Simulation summary

Task: estimate the r2SCAN with the gap of HSE06, with independent particles result for Zn2VO4 (P4122).
Answer: film's extinction coefficient k at 193 nm 0.63 and film's refractive index n at 193 nm 2.28

Q: What does r2SCAN, with independent particles give for ScAg2In (Fm-3m)?
A: The film's extinction coefficient k at 193 nm is 1.64, the film's refractive index n at 193 nm is 1.08 and the thickness for an optical density of 3 at 193 nm is 69 nm.